We ran r2SCAN meta-GGA on AuRuY4 in C2/c and found that its g(EF) is 0.87 per eV per atom.

We ran r2SCAN meta-GGA on Co4Dy7Ge12In in P4/m and found that its ρ × λ (worst axis) is 58.8 ×10⁻¹⁶ Ω m².

We ran r2SCAN meta-GGA on AgCaGa2Zn2 in P-3m1 and found that its reflectance dip wavelength is 420 nm and its dip reflectivity R_dip is 55 %.

We ran DD-RSH-CAM with spin-orbit coupling on Lu2BeO4 in Pnma and found that its calculated band-gap energy is 7.28 eV.

When a chlorine atom occupying an oxygen lattice site in BeO4Zn3 in Pmn21 (4b (0.22 0.68 0.6), allowed μi giving the lowest defect E_form) is calculated with r²SCAN with HSE06 band edges (remark: further charges may be stable), the charge-state +1 formation energy (EF at the VB maximum) is -1.44 eV and the charge-state 0 formation energy (EF at the VB maximum) is 1.99 eV.

When C7H5Cl2NO2 in P-1 is calculated with rVV10, the E_form is -0.27 eV/atom.

We ran r²SCAN+rVV10 on Cl6CsRuSr in P312 and found that its in-plane (ab) hole effective mass is 18 m₀.

We ran r2SCAN meta-GGA on InMg5Rh4 in P4/mmm (remark: metallic, and in good metals electrons carry most of the heat) and found that its bulk modulus divided by modulus of rigidity is 1.79, its vl is 4.94 km s⁻¹, its shear wave velocity is 2.80 km s⁻¹, its vm is 3.11 km s⁻¹, its TD is 367 K and its theoretical minimum κL is 0.92 W/m-K.

We ran HSE06 hybrid DFT on a carbon atom occupying a sulfur lattice site complexed with a sulfur-site vacancy in molybdenite (MoS2) in P63/mmc and found that its binding energy (energy released on pairing) for Fermi energy at the valence band edge is 1.36 eV, its binding energy (energy released on pairing) for Fermi energy at mid-gap is 1.27 eV, its binding energy (energy released on pairing) for Fermi energy at the conduction band edge is 0.60 eV and its binding energy (energy released on pairing) for neutral defects is 1.36 eV.

We ran r²SCAN with HSE06 band edges on a carbon atom occupying an oxygen lattice site in GeO5Sr3 in P4/ncc (Wyckoff position 16g (0.08, 0.66, 0.4)) and found that its PL FWHM (300 K, electron capture, initial charge +4) is 0.82 eV.

We ran r²SCAN+rVV10 on the (0 0 1) facet of F8Ge2Hf in C2/m (Ge-terminated, with F beneath) and found that its cleavage energy is 15.4 meV/Å² and its directionally averaged tensile surface stress is 0.1 N/m.

We ran N12 on MnNi2 in C2/m (+1.5% uniaxial strain parallel to [010]) and found that its net spin moment is 0.00 μB per atom.

We ran r²SCAN+U on F5MoZn in C2/c and found that its max. atomic-sphere spin moment ms is 1.73 μB, its avg. spin splitting (VBM − 1 eV to VBM) is 0.008 eV, its average spin splitting within 1 eV above the conduction band minimum is 0.069 eV and its energy of the lowest competing magnetic order relative to the lowest altermagnetic order is -0.1 meV per magnetic atom.

We ran r2SCAN meta-GGA on Ni2CuZn5 in I4/mmm and found that its modulus of rigidity (G) is 48.8 GPa, its Young's modulus is 131 GPa, its Poisson's coefficient ν is 0.35, its theoretical density is 8.58 g/cc, its hydrostatic bulk modulus is 142 GPa and its A^U is 3.1.

When AlCTi2 in R3m is calculated with r2SCAN meta-GGA, the intraband plasma frequency Ωp is 3.6 eV, the vF,rms is 0.49 ×10⁶ m/s, the DOS at EF summed over both spin channels is 0.29 per eV per atom, the electron–phonon coupling constant λ is 0.16, the λtr is 0.18 and the median phonon energy weighted by α_tr²F(ω)/ω is 33 meV.

We ran HSE06 hybrid DFT on AgSe2Y in Cm and found that its calculated band-gap energy is 1.50 eV.

We ran r2SCAN meta-GGA on CaCu2SiZn in Imm2 and found that its interband contribution to ε2 at 3 eV is 9.9 and its interband contribution to ε2 at 5 eV is 6.5.

We ran r2SCAN meta-GGA on Ca2La2MgO12Ti3 in P1 and found that its atomic volume is 11.7 Å3/atom.

When a NbO/InAlP2 (001) stack is calculated with r2SCAN meta-GGA, the interfacial energy per unit area (γ_int) is -0.16 J m⁻².

We ran r²SCAN+U on CrF6InV in P312 (at a temperature of 300 K) and found that its phonon frequency below which 50% of the heat is carried for a grain size of 100 nm is 112 cm^-1 and its phonon frequency below which 90% of the heat is carried for a grain size of 100 nm is 275 cm^-1.

When GaScTe2 in R-3m is calculated with r²SCAN+rVV10, the calculated band-gap energy is 0.00 eV.

We ran r²SCAN+rVV10 on Ca3F8Tl2 in C2/m and found that its effective mass of electrons is 1.20 m₀.

We ran r²SCAN with HSE06 band edges on a zinc-on-germanium antisite in kesterite-type Ag2GeS4Zn and found that its no. of unpaired electrons for defect charge -1 is 1 and its no. of unpaired electrons for defect charge -2 is 0.00.

We ran r²SCAN+rVV10 with HSE06 band edges on NaI (110) on RbYS2 (10-14) and found that its valence band offset (NaI relative to RbYS2) is -0.437 eV and its conduction band offset (NaI relative to RbYS2) is 0.811 eV.

We ran r2SCAN meta-GGA on Ca2O8Sn3 in C2/m (at a temperature of 300 K) and found that its κL is 11 W/m-K, its κL (isotopically pure) is 11 W/m-K, its lattice thermal conductivity of a polycrystal with 100 nm grains is 5.9 W/m-K, its thermal diffusivity α (lattice only) is 4.6 mm²/s, its heat capacity at constant volume (Cv) is 2.31 MJ/(m³ K) and its Cv-weighted anharmonic phonon linewidth as % of frequency is 1.3.

When PdY2Zn2 in C2/m is calculated with r2SCAN meta-GGA, the bulk modulus B0 is 79 GPa.

We ran r²SCAN+U on CuFeLu2O5 in Pmn21 and found that its theoretical density is 7.69 g/cc and its energy relative to competing phases is 21 meV per atom.

When Cl2H12Sr7 in P-6 is calculated with r2SCAN meta-GGA, the avg. on-site spring constant k of Sr is 95 N/m, the avg. on-site spring constant k of H is 42 N/m and the avg. on-site spring constant k of Cl is 48 N/m.

When In2CrTe4 in P-3m1 is calculated with r²SCAN+rVV10, the minimum In–Te interatomic distance is 2.77 Å and the minimum Cr–Te interatomic distance is 2.84 Å.

When melt-quenched amorphous Si0.8Y0.15Ti0.05OxNy (N/(N+O) = 0.38) is calculated with HSE06 hybrid DFT (remark: a learned potential made the glass), the calculated energy gap including band tails is 3.823 eV.

We ran r²SCAN+rVV10 on C9H7I2Mo in P-1 and found that its elastic constant C24 is 0.9 GPa, its elastic constant C25 is -2.2 GPa, its elastic constant C26 is 0.9 GPa, its elastic constant C34 is 5.0 GPa, its elastic constant C35 is -0.9 GPa and its elastic constant C36 is -1.5 GPa.

We ran r2SCAN meta-GGA on B3Ba3GaO9 in R-3 and found that its root mean square atomic displacement (Ba, ∥ c, 298 K) is 0.082 Å, its root-mean-square displacement of barium perpendicular to the c axis at 298 K is 0.082 Å, its root mean square atomic displacement (Ga, ∥ c, 298 K) is 0.065 Å, its root-mean-square displacement of gallium perpendicular to the c axis at 298 K is 0.072 Å, its root mean square atomic displacement (B, ∥ c, 298 K) is 0.073 Å and its root-mean-square displacement of boron perpendicular to the c axis at 298 K is 0.078 Å.